DFT results

Crystal, Space group, Functional, "Theoretical excess of the least direct gap over the band gap, by the optimally tuned hybrid [eV]"
Na3LiCd4Al4P8, P1, "an optimally tuned hybrid (PBE-based, with a spin-orbit correction)", 0.00
Pb3GeS4, Pm, "an optimally tuned hybrid (PBE-based, with a spin-orbit correction)", 0.23